Within r2SCAN, Au2InSn2 (space group P21/m) is found to have a colour CIELAB (L*) of 91, a colour CIELAB (a*) of -1, a colour CIELAB (b*) of 1 and a colour CIELAB (C*) of 2. C₅H₃I₂N (space group Fmm2) was studied in PET-MAD-S 1.6+D3(BJ) (machine-learned potential), where its bulk modulus equals 11 GPa. Within r2SCAN, Hf₂ZrAl₂ (space group P4/mbm) is found to have a quadrupole coupling size (Zr) of 13.0 MHz, a highest NQR line (Zr) of 3.89 MHz, a field gradient Vzz (Al) of 2.15 ×10²¹ V/m², a field gradient's asymmetry (Al) of 0.10, a quadrupole coupling size (Al) of 7.62 MHz and a highest NQR line (Al) of 2.28 MHz. Zr₃Bi₂Sb (space group Cmcm) was studied in LDA (remark: doubtful: it includes the strain energy of another functional's geometry), where its energy of formation equals -0.58 eV per atom. Pu2O2S (space group P-3m1) was studied in r²SCAN shifted to the HSE06 gap, where its refractive index at 589 nm (across c) equals 2.95 and its refractive index at 589 nm (along c) equals 3.25. ScAgSn (space group P-62m) was studied in r2SCAN, where its elastic constant (C11) equals 137 GPa, its elastic constant (C12) equals 53.3 GPa, its elastic constant (C13) equals 67.9 GPa, its elastic constant (C33) equals 131 GPa and its elastic constant (C44) equals 49.7 GPa. Within r²SCAN shifted to the HSE06 gap, LaTaN3 (space group Cm) is found to have a theoretical onset above band gap of 0.09 eV, an onset of direct absorption at 10 per μm of 2.74 eV, a direct absorption at 589 nm of 0.00 per μm and an efficiency of an ideal solar cell 0.5 μm thick by direct absorption of 13.2 %. K₂TaCl₄F₂ (space group C2/m) was studied in r²SCAN+rVV10 shifted to the HSE06 gap, where its theoretical onset above band gap equals 0.34 eV, its onset of direct absorption at 10 per μm equals 2.86 eV, its direct absorption at 589 nm equals 0.00 per μm and its efficiency of an ideal solar cell 0.5 μm thick by direct absorption equals 3.3 %. Within PET-OMAD-S (machine-learned potential), L12 Pd₃Sn (+0.75% biaxial strain parallel to (111)) is found to have a lowest optical phonon at the zone centre (negative if imaginary) of 108.7 cm⁻¹. Within r²SCAN+rVV10, ZrSe2 on PdSe2 is found to have a binding energy of 14.10 meV/Å², a spacing of 3.272 Å and an interface dipole of 0.087 eV. WAl₅ (space group P6₃22) was studied in r2SCAN, where its phonon energy below which half of the resistivity at 77 K lies equals 17 meV. WAl₄ (space group Cm) (T/K = 300) was studied in r2SCAN, where its median speed (heat carriers along the best direction) equals 2.4 km/s and its median lifetime (heat carriers along the best direction) equals 7.6 ps. In₂Nb₃Cl₉ (space group C2/m) was studied in r²SCAN shifted to the HSE06 gap, where its theoretical onset above band gap equals 0.07 eV, its onset of direct absorption at 10 per μm equals 1.55 eV, its direct absorption at 589 nm equals 0.00 per μm and its efficiency of an ideal solar cell 0.5 μm thick by direct absorption equals 18.8 %. NaCoF3 (space group Pnma) was studied in r²SCAN+U, where its highest phonon frequency equals 519 cm-1, its highest longitudinal phonon frequency at gamma equals 519 cm-1, its mean phonon frequency equals 244 cm-1, its Debye temperature of the mean phonon frequency equals 467 K, its widest phonon gap equals 31 cm-1 and its zero point energy equals 45.3 meV/atom. The (001) surface of GaAlCl4 (space group P21/c) (4.7 Å film) was studied in HSE12, where its surface electron affinity equals 2.03 eV. Within MACE-MPA-0 (machine-learned potential), CoNi2Si4 (space group R-3m) is found to have an energy of formation of -0.36 eV per atom. Within r2SCAN, the (100) surface of CaIn (space group Pm-3m) (outermost layer Ca, subsurface In and, on the other side, outermost layer In, subsurface Ca) is found to have a mean surface energy of 0.91 J/m² and a mean tensile surface stress averaged over directions of 0.5 N/m. Tl₄TeSe₄ (space group C2/m) was studied in r²SCAN+rVV10, where its electrons per atom (filled shells, Se 4p) equals 4.5 and its band centre from the Fermi level (filled shells, Se 4p) equals -2.57 eV. Within r²SCAN+U, K₂CoSiO₄ (space group Pca2₁) is found to have a net moment of 0.00 μB per atom. amorphous Te-Se-Sb (15 at.% Se and 10 at.% Sb, balance Te) was studied in r²SCAN+rVV10 (remark: a learned potential made the glass; this method failed its lab check; its conductivities tend to be low), where its Allen-Feldman thermal conductivity at 300 K equals 0.148 W/(m K) and its thermal diffusivity at 300 K equals 0.128 mm²/s. Within r²SCAN+U, FeO (space group Immm) is found to have a density of 5.84 g/cm³. Experimentally, FeO (Fm-3m) has a density of 5900 kg/m³ (293 K). Y₂BiTe₄ (space group Imma) was studied in r²SCAN+rVV10, from the optical spectrum, where its plasma energy of the free electrons equals 4.33 eV. Within r²SCAN+rVV10, R-3m SnSb2Te4(0001) on P63mc CdSe(0001)A is found to have a work of separation of 0.35 J/m², a shortest distance across of 3.19 Å and an interface dipole of -0.49 eV. Within r²SCAN+rVV10, Ta(110) on Sn-ended Ti2SnC(0001) (211 MAX structure) is found to have a work of separation of 3.76 J/m², a work of adhesion (at most twice the metal's surface energy) of 3.76 J/m², a contact angle of 71.7 degrees and a spacing of 2.36 Å. Within r²SCAN with HSE06 band edges, Be_Si in β-silicon carbide (remark: further charges may be stable) is found to have a zero phonon line (hole capture at charge -2) of 1.44 eV, a relaxation energy (hole capture at charge -2) of 0.30 eV, a mean phonon energy (hole capture at charge -2) of 55 meV, a lower bound on the Huang Rhys factor (hole capture at charge -2) of 5.4, a classical barrier to nonradiative capture (hole capture at charge -2) of 1.10 eV and an emission peak if radiative (hole capture at charge -2) of 1.14 eV. Within r²SCAN+rVV10, tetragonal BiOF (001) deposited on tetragonal TmOI (001) is found to have a work of separation of 0.30 J/m², a shortest distance across of 3.68 Å and an interface dipole of 0.28 eV. Within r2SCAN, Nb₃PSe₃ (space group P6₃/m) is found to have an elastic constant (C11) of 141 GPa, an elastic constant (C12) of 39.8 GPa, an elastic constant (C13) of 61.0 GPa, an elastic constant (C33) of 163 GPa and an elastic constant (C44) of 69.6 GPa. Within r2SCAN, LiSrGdS₃ (space group C2/m) is found to have an electron mass (along b) of 0.31 m_e, an electron mass (along c) of 0.43 m_e and an electron mass (normal to the bc plane) of 1.1 m_e. P-type conduction in phase III sodium sulfate was studied in HSE06 with spin–orbit coupling, where its Seebeck coefficient at 900 K (doping 1e+18 per cm³) equals 811 μV/K, its Seebeck coefficient at 900 K (doping 1e+19 per cm³) equals 612 μV/K, its Seebeck coefficient at 900 K (doping 1e+20 per cm³) equals 415 μV/K and its Seebeck coefficient at 900 K (doping 1e+21 per cm³) equals 223 μV/K. Within HSEsol, the (100) surface of MgPb₄Se₅ (space group C2/m) (12.2 Å thick film) is found to have a theoretical band gap of 1.47 eV. Within r2SCAN, Ba₂CuTaTe₅ (space group P-1) is found to have a volume of 34.8 Å³ per atom. The (10-11) surface of w-boron arsenide (outermost layer B, subsurface As, from the bulk band edges) was studied in HSE06, where its surface ionization energy equals 4.95 eV.